DFT results

We ran HISS on the (101) face of TiNb4Mo5 [P4/mmm] (12.5 Å film) and found that its work function is 3.67 eV.
When Ir3Si4 [R-3m] is calculated with MACE-MPA-0 (machine-learned potential), the volume is 15.4 Å³ per atom.
When Sr3Al2P4 [C2/c] is calculated with DD-RSH-CAM with spin-orbit coupling, the computed band gap is 2.14 eV.
When MgZr2N [R-3m] is calculated with r²SCAN, the shear modulus is 42 GPa and the Young's modulus is 109 GPa.
We ran r2SCAN+SOC on LaCu3 [R-3m] and found that its computed band gap is 0.00 eV.
When SrAuZn3 [I4mm] is calculated with r²SCAN, the states at the Fermi level per eV per atom of its element (Sr 4d) is 0.84, the states at the Fermi level per eV per atom of its element (Au 5d) is 0.058 and the states at the Fermi level per eV per atom of its element (Zn 3d) is 0.006.
When Ca3TeO6 [R-3] (at 300 K) is calculated with r²SCAN, the lattice thermal conductivity (a) is 3.5 W/(m K), the lattice thermal conductivity (b) is 3.5 W/(m K) and the lattice thermal conductivity (c) is 3.1 W/(m K).
When Pd6Sn2As [P-62m] is calculated with r²SCAN, the plasma energy is 4.3 eV, the root mean square Fermi speed is 0.77 ×10⁶ m/s, the states of both spins at Fermi level is 0.19 per eV per atom, the electron phonon coupling lambda is 0.23, the transport electron phonon coupling is 0.25 and the phonon energy below which half of the transport coupling lies is 8.8 meV.
We ran r²SCAN on Y3Ga9Al2 [Immm] and found that its plasma frequency is 4.35 eV, its rms Fermi velocity is 7.39 ×10⁵ m/s, its resistivity times mean free path is 20.7 ×10⁻¹⁶ Ω m², its lowest plasma frequency is 3.58 eV, its highest plasma frequency is 5.00 eV and its resistivity times mean free path along best axis is 16.6 ×10⁻¹⁶ Ω m².
We ran r²SCAN on MgNiAl [Imma] and found that its mean Bader charge (Mg) is 1.57 e, its mean Bader charge (Ni) is -2.14 e and its mean Bader charge (Al) is 0.57 e.
We ran PET-OMat-S (machine-learned potential) on AuCd5 [P-62m] (remark: doubtful: it relaxed to a cell whose proportions differ from the given one's by over 8%) and found that its energy of formation is -0.07 eV per atom.
When ordered Hf0.5Ti0.5Zn [P4/mmm] is calculated with r²SCAN, the computed band gap with spin-orbit coupling is 0.00 eV.